* orthorhombic NbB(010)/rhombohedral YOF(0001) interface: r2SCAN+rVV10 (remark: this method failed a lab check: work of separation) work of separation (WoS) 1.09 J m-2
* lanthanum bismuth selenide La5BiSe4 (#71): r2SCAN+rVV10 cell volume per atom 29.8 Å^3/atom
* Ru-Co-Ni-Al compound RuCoNi2Al4 (#38): PET-OMat-S (machine-learned potential) minimum optical phonon frequency ω_min at the Γ point (imaginary modes negative) 165.9 cm-1
* BaB2Se4 (Cc): r2SCAN+rVV10 and r2SCAN (remark: signs depend on the cell's orientation) piezoelectric strain tensor component d11 3.2 pC/N, piezoelectric strain tensor component d12 -9.9 pC/N, piezoelectric strain tensor component d13 7.7 pC/N, piezoelectric strain tensor component d15 17.2 pC/N, piezoelectric strain tensor component d24 -5.6 pC/N, piezoelectric strain tensor component d26 -16.8 pC/N
* Bi4O2(SO4)S3 (#2): r2SCAN+rVV10 cell volume per atom 18.1 Å^3/atom
* MnAu4Zn3 (I4/mmm): r2SCAN density of states at the Fermi energy including spin-orbit interaction 0.27 per eV per atom
* La2Ni2O5 (P42/m): r2SCAN+U vibrational free energy F_vib at T = 50 K 60 meV atom⁻¹, vibrational free energy F_vib at T = 100 K 59 meV atom⁻¹, vibrational free energy F_vib at T = 200 K 49 meV atom⁻¹, vibrational free energy F_vib at T = 298 K 32 meV atom⁻¹, vibrational free energy F_vib at T = 600 K -58 meV atom⁻¹, vibrational free energy F_vib at T = 1000 K -233 meV atom⁻¹
* tungsten germanide W3Ge (#223): r2SCAN W-5d N(E_F) per eV per W atom 0.48, Ge-4s N(E_F) per eV per Ge atom 0.011, Ge-4p N(E_F) per eV per Ge atom 0.085
* In-Sn compound In5Sn6 (#12): SOGGA (remark: doubtful: it includes the strain energy of another functional's geometry) E_f 0.00 eV/atom
* gallium vanadium oxide GaV2O6 (#102): r2SCAN+U Ga-site V_zz -0.92 ×10²¹ V/m², quadrupole asymmetry parameter for gallium 0.55, magnitude of e²qQ/h at the Ga site 3.81 MHz, highest-frequency Ga NQR line 2.00 MHz
* Ni-Ag-Au-In compound Ni3AgAu2In6 (#148): PET-OMat-S (machine-learned potential) Hill shear modulus 22.24 GPa, E_Hill 60.59 GPa, maximum phonon frequency at Γ (simulation cell) 202.4 cm-1, E_mix (ref. NiAuIn2 and NiAgIn2, both P-3m1) 1.894 meV atom⁻¹, ν_VRH 0.362, longitudinal wave speed c_L in a polycrystal 3.344 km s⁻¹
* niobium aluminum gallium carbide Nb6AlGaC2 (#38), biaxially strained by +2% in the (010) plane: r2SCAN (remark: doubtful: the average over energy may be far from the value at the Fermi level itself, and can even change the other way) density of states N(E) averaged over approximately E_F ± 0.2 eV 0.415 states/eV per atom
* BaZr(IO3)6 (#2): r2SCAN closest I–O contact distance 1.78 angstrom, closest Zr–O contact distance 2.06 angstrom, closest Ba–O contact distance 2.71 angstrom
* Rb2NaPbCl5 (Cmc21): r2SCAN+rVV10 Na-site V_zz 0.87 ×10²¹ V/m², quadrupole asymmetry parameter for sodium 0.53, magnitude of e²qQ/h at the Na site 2.20 MHz, highest-frequency Na NQR line 1.15 MHz, Pb-site V_zz 8.78 ×10²¹ V/m², quadrupole asymmetry parameter for lead 0.69
* Rb4Li2BiSb (Amm2), +3% uniaxial strain along [001], other dimensions held: HSE06 average nearest-neighbor distance 3.246 angstrom, minimum first-shell distance around Sb 2.711 angstrom, distance from Sb to its farthest first-shell neighbor 2.711 angstrom
* BAl3Sb4 (#115): LDA (remark: doubtful: the gap is so narrow that the bands may be inverted) electron effective mass m* 0.11 m0